* KCeCu$_2$P$_2$ (space group P-3m1): r²SCAN spin polarization of the current 44 %
* Co$_2$HfNb$_4$Se$_{12}$ (space group C2/m): r2SCAN+rVV10 spin polarization of the current -14 %